Crystal	Space group	Method	Mean bond length between the Sc site and its 16 nearest neighbours [angstrom]
ZrScFe7	No. 8	PBEsol	2.870